According to PET-OMat-S (machine-learned potential), SrWS4 (I41/a) has a shear modulus (Hill average) of 9.97 GPa, a Young's modulus (Hill average) of 27.01 GPa, an elastic constant C11 of 51.21 GPa, an elastic constant C12 of 25.81 GPa, an elastic constant C13 of 23.15 GPa and an elastic constant C33 of 36.72 GPa.
At the PET-OMAD-S (machine-learned potential) level, hexagonal Na3P shows a shear modulus (Hill average) of 14.62 GPa, a Young's modulus (Hill average) of 36.58 GPa, an elastic constant C11 of 48.01 GPa, an elastic constant C12 of 20.39 GPa, an elastic constant C13 of 6.09 GPa and an elastic constant C33 of 59.72 GPa.
According to MACE-MPA-0 (machine-learned potential), YNiGe (#129) has a shear modulus (Hill average) of 46.70 GPa, a Young's modulus (Hill average) of 120.0 GPa, an elastic constant C11 of 152.6 GPa, an elastic constant C12 of 42.74 GPa, an elastic constant C13 of 74.34 GPa and an elastic constant C33 of 151.0 GPa.
According to PET-OMAD-S (machine-learned potential), Ag3AsSe4 (#215) has a shear modulus (Hill average) of 10.70 GPa, a Young's modulus (Hill average) of 30.13 GPa, an elastic constant C11 of 61.99 GPa, an elastic constant C12 of 50.71 GPa, an elastic constant C44 of 16.41 GPa and a Poisson's ratio (Hill average) of 0.408.
According to PBEsol, BaZrAs2O8 (#12) has a shear modulus (Hill average) of 30.59 GPa, a Young's modulus (Hill average) of 76.07 GPa, a Poisson's ratio (Hill average) of 0.243, a longitudinal speed of sound in a polycrystal of 4.533 km/s and a transverse speed of sound in a polycrystal of 2.640 km/s.
According to PET-OMAD-S (machine-learned potential), SnHfO3 (#160) has a shear modulus (Hill average) of 55.35 GPa, a Young's modulus (Hill average) of 145.1 GPa, an elastic constant C11 of 243.6 GPa, an elastic constant C12 of 122.3 GPa, an elastic constant C13 of 75.75 GPa and an elastic constant C33 of 160.4 GPa.
According to PET-OMAD-S (machine-learned potential), Be4SO3 (#8) has a shear modulus (Hill average) of 104.4 GPa, a Young's modulus (Hill average) of 257.7 GPa, a highest zone-centre vibration of the computed cell of 864.4 cm⁻¹, an energy of mixing from BeO and BeS in the P63mc structure of 266.6 meV/atom, a Poisson's ratio (Hill average) of 0.234 and a longitudinal speed of sound in a polycrystal of 10.37 km/s.
According to PET-OMAD-S (machine-learned potential), Al2CTe (#115) has a shear modulus (Hill average) of 46.67 GPa, a Young's modulus (Hill average) of 119.5 GPa, an elastic constant C11 of 178.4 GPa, an elastic constant C12 of 30.27 GPa, an elastic constant C13 of 64.88 GPa and an elastic constant C33 of 139.2 GPa.
At the r2SCAN level, Zn2Cd3HgO6 (#1) shows a shear modulus (Hill average) of 19.23 GPa, a Young's modulus (Hill average) of 54.69 GPa, a highest zone-centre vibration of the computed cell of 516.6 cm⁻¹, a Poisson's ratio (Hill average) of 0.422, a longitudinal speed of sound in a polycrystal of 4.465 km/s and a transverse speed of sound in a polycrystal of 1.639 km/s.
According to SevenNet-0 (machine-learned potential), Fe3CuBi4Te4 (Pm) (remark: not the ground state; doubtful: it relaxed to a cell whose proportions differ from the given one's by over 8%) has a shear modulus (Hill average) of 5.20 GPa, a Young's modulus (Hill average) of 14.57 GPa, a highest zone-centre vibration of the computed cell of 238.0 cm⁻¹, a Poisson's ratio (Hill average) of 0.400, a longitudinal speed of sound in a polycrystal of 2.140 km/s and a transverse speed of sound in a polycrystal of 0.874 km/s.
According to MACE-MPA-0+D3(BJ) (machine-learned potential), CsCaBr2Cl (#65) has a shear modulus (Hill average) of 11.20 GPa, a Young's modulus (Hill average) of 28.67 GPa, a highest zone-centre vibration of the computed cell of 249.2 cm⁻¹, a Poisson's ratio (Hill average) of 0.280, a longitudinal speed of sound in a polycrystal of 3.226 km/s and a transverse speed of sound in a polycrystal of 1.784 km/s.
At the PET-OMAD-S (machine-learned potential) level, RbK3S2 (P-4m2) shows a shear modulus (Hill average) of 9.38 GPa, a Young's modulus (Hill average) of 24.16 GPa, an elastic constant C11 of 31.34 GPa, an elastic constant C12 of 14.38 GPa, an elastic constant C13 of 11.45 GPa and an elastic constant C33 of 33.95 GPa.
At the r2SCAN level, CsRbMgFeH6 (P3m1) shows a shear modulus (Hill average) of 13.77 GPa, a Young's modulus (Hill average) of 34.46 GPa, an elastic constant C11 of 37.55 GPa, an elastic constant C12 of 15.58 GPa and an elastic constant C13 of 0.02 GPa.
At the MACE-MPA-0 (machine-learned potential) level, Y2SnGeO7 (#8) shows a shear modulus (Hill average) of 34.73 GPa, a Young's modulus (Hill average) of 92.95 GPa, a Poisson's ratio (Hill average) of 0.338, a longitudinal speed of sound in a polycrystal of 5.481 km/s, a transverse speed of sound in a polycrystal of 2.710 km/s and an elastic Debye temperature of 364.4 K.
At the PBEsol level, ordered InP0.5Sb0.5 (#156) shows a shear modulus (Hill average) of 24.27 GPa, a Young's modulus (Hill average) of 62.93 GPa, an elastic constant C11 of 85.65 GPa, an elastic constant C12 of 36.37 GPa, an elastic constant C13 of 29.06 GPa and an elastic constant C33 of 104.0 GPa.
At the MACE-MPA-0 (machine-learned potential) level, Ca2RuCoSn4 (#38) shows a shear modulus (Hill average) of 31.43 GPa, a Young's modulus (Hill average) of 81.34 GPa, a Poisson's ratio (Hill average) of 0.294, a longitudinal speed of sound in a polycrystal of 3.988 km/s, a transverse speed of sound in a polycrystal of 2.154 km/s and an elastic Debye temperature of 255.8 K.
At the PBEsol level, CaAl2Se4 (I-4) shows a shear modulus (Hill average) of 15.55 GPa, a Young's modulus (Hill average) of 39.55 GPa, an elastic constant C11 of 74.74 GPa, an elastic constant C12 of 17.03 GPa and an elastic constant C13 of 20.92 GPa.
According to r2SCAN, Sc2S3 (C2/m) has a shear modulus (Hill average) of 43.25 GPa, a Young's modulus (Hill average) of 105.2 GPa, a Poisson's ratio (Hill average) of 0.217, a longitudinal speed of sound in a polycrystal of 6.425 km/s and a transverse speed of sound in a polycrystal of 3.864 km/s.
At the PET-MAD-S 1.6 (machine-learned potential) level, Mg2Cd4S3Se3 (P3m1) shows a shear modulus (Hill average) of 17.14 GPa, a Young's modulus (Hill average) of 46.48 GPa, an elastic constant C11 of 78.17 GPa, an elastic constant C12 of 44.31 GPa, an elastic constant C13 of 38.98 GPa and an elastic constant C33 of 84.18 GPa.
At the PBEsol level, ordered Pb2CdS1.5Se1.5 (#12) shows a shear modulus (Hill average) of 26.03 GPa, a Young's modulus (Hill average) of 68.36 GPa, a Poisson's ratio (Hill average) of 0.313, a longitudinal speed of sound in a polycrystal of 3.530 km/s and a transverse speed of sound in a polycrystal of 1.842 km/s.
At the MACE-MPA-0 (machine-learned potential) level, TaNbNi (#46) shows a shear modulus (Hill average) of 54.50 GPa, a Young's modulus (Hill average) of 150.7 GPa, a highest zone-centre vibration of the computed cell of 243.0 cm⁻¹, an energy of mixing from Ta2Ni and Nb2Ni in the I4/mcm structure of -2.518 meV/atom, a Poisson's ratio (Hill average) of 0.383 and a longitudinal speed of sound in a polycrystal of 4.971 km/s.
At the PET-OMat-S (machine-learned potential) level, Ti5WIn2 (I4/mmm) shows a shear modulus (Hill average) of 49.10 GPa, a Young's modulus (Hill average) of 128.2 GPa, an elastic constant C11 of 205.9 GPa, an elastic constant C12 of 47.85 GPa, an elastic constant C13 of 86.82 GPa and an elastic constant C33 of 139.7 GPa.
At the PET-OMat-S (machine-learned potential) level, HfGeO4 (#18) shows a shear modulus (Hill average) of 81.73 GPa, a Young's modulus (Hill average) of 215.7 GPa, a Poisson's ratio (Hill average) of 0.320, a longitudinal speed of sound in a polycrystal of 6.232 km/s, a transverse speed of sound in a polycrystal of 3.209 km/s and an elastic Debye temperature of 481.2 K.
According to PET-OMat-S (machine-learned potential), PdGe2 (#64) has a shear modulus (Hill average) of 21.99 GPa, a Young's modulus (Hill average) of 61.66 GPa, a Poisson's ratio (Hill average) of 0.402, a longitudinal speed of sound in a polycrystal of 4.158 km/s, a transverse speed of sound in a polycrystal of 1.683 km/s and an elastic Debye temperature of 216.7 K.
At the PET-OMAD-S (machine-learned potential) level, Pb5CdSeTe5 (#156) shows a shear modulus (Hill average) of 15.43 GPa, a Young's modulus (Hill average) of 41.34 GPa, an elastic constant C11 of 58.61 GPa, an elastic constant C12 of 33.50 GPa, an elastic constant C13 of 36.24 GPa and an elastic constant C33 of 56.63 GPa.
According to PET-OMat-S (machine-learned potential), MnCu4ZnAl2 (#123) has a shear modulus (Hill average) of 37.82 GPa, a Young's modulus (Hill average) of 102.7 GPa, an elastic constant C11 of 205.9 GPa, an elastic constant C12 of 35.40 GPa, an elastic constant C13 of 118.1 GPa and an elastic constant C33 of 128.4 GPa.
According to PET-OMat-S (machine-learned potential), SrCuBi (#63) has a shear modulus (Hill average) of 26.92 GPa, a Young's modulus (Hill average) of 66.09 GPa, a Poisson's ratio (Hill average) of 0.227, a longitudinal speed of sound in a polycrystal of 3.289 km/s, a transverse speed of sound in a polycrystal of 1.953 km/s and an elastic Debye temperature of 211.4 K.
According to PBEsol, Na5NCl2 (#166) has a shear modulus (Hill average) of 14.35 GPa, a Young's modulus (Hill average) of 35.99 GPa, an elastic constant C11 of 46.04 GPa, an elastic constant C12 of 17.08 GPa, an elastic constant C13 of 14.83 GPa and an elastic constant C33 of 35.87 GPa.
According to PET-OMat-S (machine-learned potential), YZrSnC (#164) has a shear modulus (Hill average) of 57.53 GPa, a Young's modulus (Hill average) of 143.1 GPa, an elastic constant C11 of 170.7 GPa, an elastic constant C12 of 55.76 GPa, an elastic constant C13 of 53.10 GPa and an elastic constant C33 of 171.9 GPa.
According to MACE-MPA-0 (machine-learned potential), Mo5Fe (#12) has a shear modulus (Hill average) of 93.22 GPa, a Young's modulus (Hill average) of 249.8 GPa, a Poisson's ratio (Hill average) of 0.340, a longitudinal speed of sound in a polycrystal of 6.268 km/s, a transverse speed of sound in a polycrystal of 3.085 km/s and an elastic Debye temperature of 416.9 K.
At the MACE-MPA-0 (machine-learned potential) level, LuScO2 (#166) shows a shear modulus (Hill average) of 53.55 GPa, a Young's modulus (Hill average) of 138.8 GPa, an elastic constant C11 of 169.1 GPa, an elastic constant C12 of 65.90 GPa, an elastic constant C13 of 80.84 GPa and an elastic constant C33 of 249.0 GPa.
At the PET-OMat-S (machine-learned potential) level, CuAgZnSiTe4 (I-4) shows a shear modulus (Hill average) of 19.58 GPa, a Young's modulus (Hill average) of 51.45 GPa, an elastic constant C11 of 62.80 GPa, an elastic constant C12 of 37.82 GPa, an elastic constant C13 of 37.33 GPa and an elastic constant C33 of 63.75 GPa.